Calculated properties

r²SCAN+rVV10 run on Br₄₈Co₂Zr₂₅ (R3m) finished: cell volume V (hexagonal axes) = 5566 Å³, number of formula units Z = 3
revPBE run on LiNbO₆Sr₃ (R3̄c) finished: volume of the unit cell (hexagonal axes) = 977.0 Å³, number of atoms in the cell = 66
HSEsol run on NO₅Ta₂Y (Pna2₁) finished: unit cell volume (Z = 4) = 429.8 Å³
r²SCAN run on Fe₂Ga (Pnma) finished: unit-cell volume = 149.3 Å³, number of atoms in the cell = 12
optB86b-vdW run on Ag₂S₂Se₂SiZn (C2) finished: conventional cell volume = 357.6 Å³, number of atoms in the cell = 16
PET-OMat-S (machine-learned potential) run on BaCuSiGe2 (I4mm) finished: unit-cell volume (10 atoms) = 210.0 Å³
r²SCAN+rVV10 run on Cd₃P₂S₂Sn (Pmc2₁) finished: cell volume V = 401.9 Å³, number of formula units Z = 2
r²SCAN run on Co₄Ni₃ (I4/mmm) finished: cell volume V = 149.2 Å³, number of atoms in the cell = 14
optB88-vdW run on Cd₃HgTe₄ (Pm) finished: unit-cell volume = 296.3 Å³, number of formula units Z = 1
BLYP run on Ge₇SiSn₂ (Imm2) finished: volume of the conventional unit cell = 555.8 Å³, number of formula units Z = 2
r²SCAN run on O₈P₂RaTi (C2/m) finished: volume of the conventional unit cell (24 atoms) = 345.4 Å³
r²SCAN run on LaNiRuSn₂ (I4̄m2) finished: unit cell volume (Z = 2) = 216.0 Å³, volume per atom = 21.60 Å³
OFR2 run on Sr3SiO (Imma) finished: unit cell volume (20 atoms) = 503.6 Å³
r²SCAN run on Al₃GaNi₂Y₂ (Cm) finished: unit cell volume = 281.2 Å³, number of formula units Z = 2
LDA run on α-cristobalite O₂Si (P4₁2₁2) finished: volume of the unit cell (12 atoms) = 151.6 Å³, volume per atom = 12.63 Å³
SevenNet-l3i5 (machine-learned potential) run on Fe₂Pd₅Pt (I4/mmm) finished: unit cell volume (16 atoms) = 237.1 Å³